DFT results

| Crystal | Symmetry | Method | Result |
|---|---|---|---|
| tetragonal Ga$_2$Te$_3$ (gallium(III) telluride) | I4$_1$md | PET-MAD-S 1.6 (machine-learned potential) | cell volume V (20 atoms) 706.2 Å³ |
| monoclinic O$_{12}$Sn$_3$Sr$_4$V | P2$_1$/c | r2SCAN+U | cell volume V 513.6 Å³; number of atoms in the cell 40; volume per atom 12.84 Å³ |
| Co4PdPt3 | Cm | MACE-MPA-0 (machine-learned potential) | cell volume V (Z = 2) 215.8 Å³ |
| orthorhombic Ni$_6$Pt$_2$Zr | Immm | EAM (force field) | cell volume V (Z = 2) 224.3 Å³ |
| hexagonal Ag$_2$Ba | P6/mmm | r2SCAN | cell volume V (3 atoms) 89.21 Å³; volume per atom 29.74 Å³ |
| tetragonal Ni$_2$B (dinickel boride) | I4/mcm | revTPSS | cell volume V 101.5 Å³; number of formula units Z 4 |
| Cs5AuO2Se | P4/mmm | LDA | cell volume V 310.1 Å³; number of atoms in the cell 9 |
| CoW2 | Fm-3m | PBEsol | cell volume V (12 atoms) 185.4 Å³; volume per atom 15.45 Å³ |
| orthorhombic AlOBr (aluminum oxybromide) | Pmmn | r2SCAN | cell volume V 102.2 Å³; number of formula units Z 2; volume per atom 17.03 Å³ |
| Zr7TiN8 | Fm-3m | r2SCAN | cell volume V 753.3 Å³; number of formula units Z 4; volume per atom 11.77 Å³ |
| tetragonal HfO$_4$Sn | P$\bar{4}$2$_1$m | r2SCAN+SOC | cell volume V 148.2 Å³; number of atoms in the cell 12 |
| Ti2NiAl3 | R-3m | r2SCAN | cell volume V (hexagonal axes) 264.7 Å³; number of atoms in the cell 18; volume per atom 14.71 Å³ |
| 1T-hafnium diselenide | P$\bar{3}$m1 | PBE+D3(BJ) | cell volume V (3 atoms) 72.64 Å³; volume per atom 24.21 Å³ |
| orthorhombic Au$_5$GaZn$_6$ | Cmmm | r2SCAN | cell volume V (Z = 2) 376.3 Å³ |
| perovskite rubidium manganese fluoride | Pm$\bar{3}$m | revPBE | cell volume V 83.50 Å³; number of atoms in the cell 5; volume per atom 16.70 Å³ |
| CoPt3 | Pm-3m | HSE06 | cell volume V (Z = 1) 58.50 Å³ |
| Zn7Ni5Ho | Imm2, No. 44 | r2SCAN | cell volume V 347.4 Å³; number of atoms in the cell 26 |
| triclinic double perovskite strontium magnesium molybdate | - | PET-OMAD-S (machine-learned potential) | cell volume V (10 atoms) 121.9 Å³; volume per atom 12.19 Å³ |
| Co3Ni2Si10 | C2/m | PET-OMat-S (machine-learned potential) | cell volume V 387.2 Å³; number of formula units Z 2 |
| orthorhombic SSe$_3$Sn$_4$ | Pmmm | HSE06 | cell volume V 212.3 Å³; number of formula units Z 1 |
| trigonal HfN$_3$TaTi | P$\bar{3}$m1 | r2SCAN | cell volume V (12 atoms) 127.2 Å³ |
| hexagonal Ni$_2$P (dinickel phosphide) | P$\bar{6}$2m | PBE0 | cell volume V (9 atoms) 96.30 Å³ |
| tetragonal CCr$_2$N$_3$Ti$_2$ | I4/mmm | r2SCAN | cell volume V 148.8 Å³; number of atoms in the cell 16 |
| rock-salt hafnium nitride | Fm$\bar{3}$m | BLYP | cell volume V (Z = 4) 96.91 Å³ |